AgBS2 in P2_1 | DFT-r2SCAN | highest polar longitudinal optical phonon frequency 919 cm⁻¹
Ca3CuSn3 in C2/m | DFT-r2SCAN | Drude plasma frequency 2.60 eV | root mean square (RMS) electron velocity on the Fermi surface 5.19 ×10⁵ m/s | ρ·λ 39.4 ×10⁻¹⁶ Ω m² | ħω_p,min 1.75 eV | plasma frequency along the direction where it is highest 3.53 eV | figure of merit ρλ along the optimal transport axis 23.0 ×10⁻¹⁶ Ω m²
SiCl4 (silicon tetrachloride) in I-43m, at 0.5 GPa | PBEsol+D3(BJ) | CBM effective mass 3.40 mₑ
SrCuO4 in P-1, (001) surface, 18.4 Å film | DFT-r2SCAN | surface energy σ 0.66 J/m2
Hf9Mo4B in P6_3/mmc | DFT-r2SCAN | Hf-5d N(E_F) per eV per Hf atom 0.51 | Mo-4d N(E_F) per eV per Mo atom 0.52 | B-2p N(E_F) per eV per B atom 0.30
Li2SnTe3 in Imm2 | DFT-r2SCAN | CBM effective mass 0.29 mₑ
TlGaTi4O10 in I4/m, (110) surface | DFT-r2SCAN | surface ionization potential (IP) 6.58 eV
V2CuGa in P4/mmm | DFT-r2SCAN | 400–700 nm absorption cross section per volume of a sphere in water in the small-particle limit 10 μm²/μm³ | 700–1350 nm absorption cross section per volume of a sphere in water in the small-particle limit 5.3 μm²/μm³
Sr2AuAg3Al4 in P-4m2 | r²SCAN-L | density of electronic states g(E) within roughly 0.4 eV on either side of the Fermi level 0.485 states/eV per atom
CuAg14In in Amm2 | DFT-r2SCAN | Cu-3d N(E_F) per eV per Cu atom 0.065 | Ag-4d N(E_F) per eV per Ag atom 0.038 | In-5s N(E_F) per eV per In atom 0.072 | In-5p N(E_F) per eV per In atom 0.48
C6H10 in P-1 | r²SCAN+rVV10 | elastic constant C11 26.1 GPa | elastic constant C12 6.0 GPa | elastic constant C13 3.8 GPa | elastic constant C22 24.6 GPa | elastic constant C23 4.6 GPa | elastic constant C33 17.7 GPa
Nd2Co15Ga2 in R-3m | DFT-r2SCAN | net non-4f magnetic moment 23.85 μB per formula unit | non-4f contribution to the magnetisation 1.11 T | percentage spin polarisation at E_F without 4f moments -51